Computed values

compound; symmetry; system; functional; remark; formation energy with Fermi level in mid gap [eV]
BaGa2As2; P21/c; Se on As's site, site 4e at 0.29 0.11 0.97, in the growth that favours it most; r2SCAN+rVV10 with HSE06 band edges; further charges may be stable; 1.32
Sr(NO3)2; Pa-3, cubic; Na at the Sr position (Na_Sr), chemical potentials set by the host's decomposition products; r2SCAN with HSE06 band edges; further charges may be stable; 1.80
SrCaF4; R-3m; Ca on Sr's site, in the growth that favours it most; r2SCAN with HSE06 band edges; -; -0.02
rocksalt BaSe; -; Ba self-interstitial (Ba_i), in the growth environment that most promotes this defect; r2SCAN+rVV10 with HSE06 band edges; further charges may be stable; 1.30
Ca3VN3; Cmcm, orthorhombic; N vacancy defect (Va_N), Wyckoff position 8g (0.19, 0.62, 0.25), chemical potential limit giving the lowest defect formation energy; r2SCAN with HSE06 band edges; -; 0.93
Zn3BeTe4; I-42m, tetragonal; Te antisite on the Zn site (Te_Zn), Wyckoff 2a (0, 0, 0), at the chemical potential limit that most favors the defect; r2SCAN+rVV10 with HSE06 band edges; -; 1.83
Cu2GeS3; Imm2; interstitial Ge, in the growth that favours it most; r2SCAN with HSE06 band edges; further charges may be stable; 2.67
BaAg2SnSeS3; P1, triclinic; Sn vacancy defect (v_Sn), in the growth environment that most promotes this defect; r2SCAN+rVV10 with HSE06 band edges; further charges may be stable; 0.95
Ca2VO4Cl; Pbcm; O vacancy, site 8e at 0.46 0.23 0.62, in the growth that favours it most; r2SCAN with HSE06 band edges; further charges may be stable; 0.68
Rb2GeS3; C2/m, monoclinic; Ge vacancy defect (v_Ge), in the growth environment that most promotes this defect; r2SCAN+rVV10 with HSE06 band edges; -; 0.67
AsP; C2/m, monoclinic; As vacancy defect (v_As), in the growth environment that most promotes this defect; r2SCAN+rVV10 with HSE06 band edges; -; 1.25
CdAl4Sb4S; R3m; Li on Cd's site, in the growth that favours it most; r2SCAN+rVV10 with HSE06 band edges; -; 0.66
BiSbTe3; R3m, rhombohedral; Sb vacancy defect (v_Sb), in the growth environment that most promotes this defect; r2SCAN+rVV10 with HSE06 band edges; further charges may be stable; 0.13
wollastonite-1A (CaSiO3); -; N at the O position (N_O), Wyckoff 2i, x = 0.27, y = 0.32, z = 0.28, growth conditions giving the defect its lowest formation energy; r2SCAN with HSE06 band edges; -; 1.69
HP2-SiS2; -; As at the Si position (As_Si), lattice site 4e (0.2, 0.13, 0.66), growth environment where the defect forms most readily; r2SCAN with HSE06 band edges; -; 1.08
1T-ZrS2; -; Zr self-interstitial (Zr_i), in the growth environment that most promotes this defect; r2SCAN+rVV10 with HSE06 band edges; -; -0.96
Ba3TiS5; I4/mcm; La on Ba's site, site 8h at 0.16 0.66 0, in the growth that favours it most; r2SCAN+rVV10 with HSE06 band edges; further charges may be stable; -0.30
Y2TeSe2; Immm, orthorhombic; Se vacancy defect (v_Se), in the growth environment that most promotes this defect; r2SCAN+rVV10 with HSE06 band edges; further charges may be stable; 1.42
Cu2CdSnTe2S2; Fmm2, orthorhombic; Mg at the Cu position (Mg_Cu), in the growth environment that most promotes this defect; r2SCAN+rVV10 with HSE06 band edges; -; 0.88
SrCa3Ge2; Pmc21; interstitial H, in the growth that favours it most; r2SCAN with HSE06 band edges; -; 0.58
InSiTe3; P-31m, trigonal; Sb at the Te position (Sb_Te), in the growth environment that most promotes this defect; r2SCAN+rVV10 with HSE06 band edges; -; 0.88
Zn5TeSe4; I-4m2, tetragonal; H at an interstitial site (H_i), in the growth environment that most promotes this defect; r2SCAN with HSE06 band edges; -; 2.12
MgZn3O4; Cm, monoclinic; Mg self-interstitial (Mg_i), in the growth environment that most promotes this defect; r2SCAN with HSE06 band edges; further charges may be stable; 1.22
Ta2Pt3Se8; Pbam, orthorhombic; Ta self-interstitial (Ta_i), in the growth environment that most promotes this defect; r2SCAN with HSE06 band edges; further charges may be stable; 3.78